Computed values

CsCdAsSe3 (P21/c), F on Se's site, site 4e at 0.21 0.11 0.47 by r2SCAN+rVV10 with HSE06 band edges (remark: further charges may be stable) -> photoluminescence linewidth at 300 K for recombination of a valence-band hole with the defect in charge state -1 0.45 eV
Te (R3̄), Cu at an interstitial site by r2SCAN+rVV10 with HSE06 band edges (remark: further charges may be stable) -> full width at half maximum of the emission band at 300 K for electron capture at charge 0 0.22 eV
O8 Ti3 Zn2 (P4₃32), Al dopant on a Zn site by r2SCAN with HSE06 band edges (remark: further charges may be stable) -> photoluminescence linewidth at 300 K for recombination of a valence-band hole with the defect in charge state 0 0.61 eV
Ba2P2TeO9 (P-1), K on Ba's site, site 2i at 0.37 0.81 0.42 by r2SCAN with HSE06 band edges (remark: further charges may be stable) -> full width at half maximum of the emission band at 300 K for electron capture at charge 0 0.77 eV
Ba2 F10 Mg3 (C2/m), Mg self-interstitial by r2SCAN with HSE06 band edges (remark: further charges may be stable) -> photoluminescence linewidth at 300 K for recombination of a valence-band hole with the defect in charge state +1 0.82 eV
In1 S1 (R3m), F dopant on a S site, on the 3a site, fractional coordinates 0, 0, 0.29 by r2SCAN+rVV10 with HSE06 band edges (remark: further charges may be stable) -> photoluminescence linewidth at 300 K for recombination of a valence-band hole with the defect in charge state -1 0.35 eV
CaB₅O₈(OH)·H₂O (P2₁/c), Li dopant on a Ca site by r2SCAN+rVV10 with HSE06 band edges (remark: further charges may be stable) -> full width at half maximum of the emission band at 300 K for electron capture at charge 0 1.26 eV
rhombohedral Ca3SiO5 (R3m), O vacancy, site 3a at 0 0 0.94 by r2SCAN with HSE06 band edges (remark: further charges may be stable; The perfect crystal gains by a distortion that a defect or a carrier set off in another calculation, so it is probably unstable at 0 K, and these numbers are for the undistorted form) -> photoluminescence linewidth at 300 K for recombination of a valence-band hole with the defect in charge state +1 0.75 eV
α-Si₃N₄, Mn dopant on a Si site, Wyckoff position 6c at (0.08, 0.51, 0) by r2SCAN with HSE06 band edges (remark: further charges may be stable) -> photoluminescence linewidth at 300 K for recombination of a valence-band hole with the defect in charge state -2 0.66 eV
Li2 O7 W2 (P1̄), Nb dopant on a W site, lattice site 2i, frac. coords [0.19, 0.95, 0.84] by r2SCAN with HSE06 band edges -> full width at half maximum of the emission band at 300 K for electron capture at charge 0 0.75 eV
B2 Ca3 O6 (R3̄c), N dopant on an O site by r2SCAN with HSE06 band edges -> full width at half maximum of the emission band at 300 K for electron capture at charge 0 0.76 eV
B1 Cl2 K1 O3 Zn2 (R32), B monovacancy by r2SCAN with HSE06 band edges -> photoluminescence linewidth at 300 K for recombination of a valence-band hole with the defect in charge state -2 0.71 eV
Se2 Si1 (P2₁/c), Si monovacancy, on the 4e position, fractional coordinates 0.16, 0.15, 0.28 by r2SCAN+rVV10 with HSE06 band edges (remark: further charges may be stable) -> photoluminescence linewidth at 300 K for recombination of a valence-band hole with the defect in charge state -1 0.58 eV
K1 Li4 Nb1 O5 (P1̄), O monovacancy, lattice site 2i, frac. coords [0.42, 0.71, 0.87] by r2SCAN with HSE06 band edges -> photoluminescence linewidth at 300 K for recombination of a valence-band hole with the defect in charge state +1 0.72 eV
H-type La₂Si₂O₇, Al dopant on a Si site, lattice site 2i, frac. coords [0.16, 0.19, 0.41] by r2SCAN with HSE06 band edges -> full width at half maximum of the emission band at 300 K for electron capture at charge 0 0.71 eV
Bi6 Hf1 O16 P2 (C2), Hf-on-Bi antisite, Wyckoff position 4c at (0.17, 0.5, 0.68) by r2SCAN with HSE06 band edges (remark: further charges may be stable) -> photoluminescence linewidth at 300 K for recombination of a valence-band hole with the defect in charge state 0 0.70 eV
inverse spinel Zn2SnO4 (Imma), interstitial O by r2SCAN with HSE06 band edges -> full width at half maximum of the emission band at 300 K for electron capture at charge +1 0.67 eV
PKU-5 (Al4B6O15), F on O's site, site 9b at 0.17 0.8 0.9 by r2SCAN with HSE06 band edges -> photoluminescence linewidth at 300 K for recombination of a valence-band hole with the defect in charge state -1 1.11 eV
β-ThCl₄, La dopant on a Th site by r2SCAN+rVV10 with HSE06 band edges (remark: further charges may be stable) -> full width at half maximum of the emission band at 300 K for electron capture at charge 0 0.71 eV
ordered Mg₀.₂Cd₀.₈S (R3m), Mg monovacancy by r2SCAN+rVV10 with HSE06 band edges (remark: further charges may be stable) -> full width at half maximum of the emission band at 300 K for electron capture at charge -1 0.43 eV
Ge2 Mg1 O5 (P1̄), Mg monovacancy by r2SCAN with HSE06 band edges -> full width at half maximum of the emission band at 300 K for electron capture at charge -1 0.70 eV
In1 Nb1 O4 (C2/m), Nb monovacancy by r2SCAN with HSE06 band edges -> photoluminescence linewidth at 300 K for recombination of a valence-band hole with the defect in charge state -2 0.72 eV
V2O5 (Cmcm), Cl on O's site, site 8f at 0 0.04 0.12 by r2SCAN+rVV10 with HSE06 band edges -> photoluminescence linewidth at 300 K for recombination of a valence-band hole with the defect in charge state 0 0.44 eV
Al14 Mg3 O24 (Cm), Mg-on-Al antisite, site 4b, x/a = 0.0, y/b = 0.25, z/c = 0.38 by r2SCAN with HSE06 band edges (remark: further charges may be stable) -> full width at half maximum of the emission band at 300 K for electron capture at charge 0 0.80 eV
CdZn3Se4 (P-43m), Se on Zn's site by r2SCAN with HSE06 band edges (remark: further charges may be stable) -> full width at half maximum of the emission band at 300 K for electron capture at charge +1 0.40 eV
monazite-type BiPO4 (P21/c), Sn on Bi's site by r2SCAN with HSE06 band edges -> full width at half maximum of the emission band at 300 K for electron capture at charge 0 0.78 eV
CaAl2Si2-type BaMg2As2 (P-3m1), Cr on Mg's site by r2SCAN+rVV10 with HSE06 band edges -> photoluminescence linewidth at 300 K for recombination of a valence-band hole with the defect in charge state -1 0.28 eV
wurtzite ZnS (P63mc), S vacancy by r2SCAN with HSE06 band edges (remark: further charges may be stable) -> photoluminescence linewidth at 300 K for recombination of a valence-band hole with the defect in charge state +1 0.58 eV
B1 Ca3 O3 Sb1 (P6₃/mmc), Tm dopant on a Ca site, site 2b, x/a = 0, y/b = 0, z/c = 0.25 by r2SCAN with HSE06 band edges (remark: further charges may be stable) -> photoluminescence linewidth at 300 K for recombination of a valence-band hole with the defect in charge state 0 0.36 eV
Mg1 S1 Se1 Zn1 (P3m1), Mg monovacancy by r2SCAN with HSE06 band edges -> full width at half maximum of the emission band at 300 K for electron capture at charge -1 0.35 eV
B3 O8 Rb2 Sb1 (P2₁/c), Be dopant on a B site, on the 4e position, fractional coordinates 0.1, 0.17, 0.71 by r2SCAN with HSE06 band edges -> full width at half maximum of the emission band at 300 K for electron capture at charge 0 0.89 eV
Al4 As4 Cd1 Se1 (R3m), Li dopant on a Cd site by r2SCAN with HSE06 band edges (remark: further charges may be stable) -> full width at half maximum of the emission band at 300 K for electron capture at charge 0 0.40 eV